DFT results

Rb3LaSb2O8 [#164] / DFT (r2SCAN) / ⟨q_Bader⟩(Rb) 0.86 e / ⟨q_Bader⟩(La) 2.23 e / ⟨q_Bader⟩(Sb) 2.80 e / ⟨q_Bader⟩(O) -1.30 e